| Formula | Space group | Method | Remark | Result |
|---|---|---|---|---|
| tetragonal dimolybdenum nitride | - | optB86b-vdW | - | volume of the conventional unit cell (Z = 4) 143.4 Å³ |
| rhombohedral divanadium pentoxide | R-3m | PBE+U | - | volume of the conventional unit cell (hexagonal axes, Z = 3) 371.3 Å³ |
| tetragonal BaPbF4 | P4/mmm | HSE06 | - | volume of the conventional unit cell 112.3 Å³; number of atoms in the cell 6 |
| monoclinic Ba2Ir2S5 | P21/m | r2SCAN | - | volume of the conventional unit cell 432.0 Å³; number of atoms in the cell 18 |
| In5SnBiSb2Te | P1 | MACE-MPA-0+D3(BJ) (machine-learned potential) | - | volume of the conventional unit cell 357.2 Å³; number of formula units Z 1 |
| cubic TiTaNb2 | F-43m | TPSS | - | volume of the conventional unit cell 283.2 Å³; number of formula units Z 4; volume per atom 17.70 Å³ |
| orthorhombic calcium metastannate | Cmcm | MACE-MPA-0 (machine-learned potential) | - | volume of the conventional unit cell 252.4 Å³; number of atoms in the cell 20 |
| Li3OsAl2 | P4/nmm | r2SCAN | - | volume of the conventional unit cell 200.8 Å³; number of atoms in the cell 12 |
| tetragonal Hf3ZrO8 | P-4m2 | LDA | - | volume of the conventional unit cell 127.4 Å³; number of atoms in the cell 12; volume per atom 10.62 Å³ |
| orthorhombic BaNiO2 | Cmcm | r2SCAN+U+rVV10 | - | volume of the conventional unit cell (16 atoms) 247.2 Å³ |
| Sr2Ag4GaAl3 | P-4m2 | r2SCAN | - | volume of the conventional unit cell 219.9 Å³; number of formula units Z 1 |
| monoclinic Ni2CuSe6 | C2/m | r2SCAN+D3(BJ) | - | volume of the conventional unit cell 327.1 Å³; number of formula units Z 2; volume per atom 18.17 Å³ |
| cubic Cs3RbAu4 | Pm-3m | PET-MAD-S 1.6 (machine-learned potential) | - | volume of the conventional unit cell 361.2 Å³; number of formula units Z 1; volume per atom 45.14 Å³ |
| cubic HfO2 | Fm-3m | AM05 | - | volume of the conventional unit cell (12 atoms) 127.6 Å³ |
| trigonal BiCoMn2O6 | P-3m1 | r2SCAN+U+rVV10 | - | volume of the conventional unit cell 118.5 Å³; number of atoms in the cell 10 |
| orthorhombic Ga4AlP3As2 | F222 | HSE06 | - | volume of the conventional unit cell 851.7 Å³; number of formula units Z 4; volume per atom 21.29 Å³ |
| monoclinic PaV31C31H | C2/m | r2SCAN | - | volume of the conventional unit cell (128 atoms) 1175 Å³ |
| CuAlSe2 | P42/m | MACE-MPA-0 (machine-learned potential) | - | volume of the conventional unit cell (8 atoms) 215.6 Å³ |
| BaCuGaSi2 | I-4m2 | vdW-DF3-opt1 | - | volume of the conventional unit cell (Z = 2) 195.2 Å³ |
| monoclinic lithium manganese dioxide | C2/m | MACE-MPA-0 (machine-learned potential) | not the ground state | volume of the conventional unit cell (8 atoms) 78.62 Å³ |
| monoclinic lithium metaniobate | C2/m | r2SCAN | - | volume of the conventional unit cell 472.1 Å³; number of formula units Z 8 |
| trigonal GaAlSb2 | P3m1 | PET-OMat-S+D3(BJ) (machine-learned potential) | - | volume of the conventional unit cell 348.1 Å³; number of formula units Z 3 |
| rhombohedral NaLiH2 | R-3m | PBE | - | volume of the conventional unit cell (hexagonal axes, 12 atoms) 132.6 Å³ |
| orthorhombic SrMg2In6 | Immm | r2SCAN | - | volume of the conventional unit cell (Z = 2) 496.6 Å³ |
| rock-salt zirconium(IV) carbide | - | PBE | - | volume of the conventional unit cell (8 atoms) 104.5 Å³ |
| rhombohedral Y2Ir3Cu | R-3m | r2SCAN | - | volume of the conventional unit cell (hexagonal axes) 312.5 Å³; number of atoms in the cell 18; volume per atom 17.36 Å³ |
| cubic Mg3MoN4 | P-43m | r2SCAN | - | volume of the conventional unit cell 102.5 Å³; number of formula units Z 1; volume per atom 12.81 Å³ |
| HfMoN2 | P-6m2 | PBEsol | - | volume of the conventional unit cell (4 atoms) 49.47 Å³; volume per atom 12.37 Å³ |
| hexagonal TaV4WC6 | P-6 | PET-OMat-S (machine-learned potential) | - | volume of the conventional unit cell (12 atoms) 118.1 Å³ |
| KFeO2 | Pnma | r2SCAN+U | - | volume of the conventional unit cell 262.6 Å³; number of formula units Z 4 |
| tetragonal InBP2 | P-4m2 | PBEsol | - | volume of the conventional unit cell 70.05 Å³; number of formula units Z 1 |
| TiTaC | P3m1 | r2SCAN | - | volume of the conventional unit cell (Z = 1) 40.26 Å³ |